Q: What does r²SCAN+rVV10 give for monoclinic C8H16O5Sn [C2/c]?
A: The conduction-band effective mass is 40.00 m_e.

Task: estimate the r²SCAN+rVV10 result for NaAgPbBr4 [Imma].
Answer: phonon cutoff frequency 196 cm^-1, frequency of the uppermost LO branch as q → 0 196 cm^-1, centroid of the phonon DOS 91 cm^-1, Debye temperature from the first moment of the phonon density of states 175 K, largest phonon band gap 0 cm^-1 and ZPVE 17.0 meV atom⁻¹

Q: What does r²SCAN shifted to the HSE06 gap with spin–orbit coupling give for hexagonal Mg(SH)I [P63mc]?
A: The direct absorption onset at α = 1 μm⁻¹ is 4.42 eV, the theoretical absorption onset energy minus bandgap is 0.46 eV, the direct absorption onset at α = 10 μm⁻¹ is 4.97 eV, the α at 589 nm (direct transitions only) is 0.00 per μm and the limiting efficiency of a 0.5-micrometre-thick solar cell based on the direct absorption spectrum is 0.0 %.

Task: estimate the r²SCAN with spin–orbit coupling result for orthorhombic FeZr6Br14 [Cmce].
Answer: r²SCAN energy gap with spin-orbit interaction 1.58 eV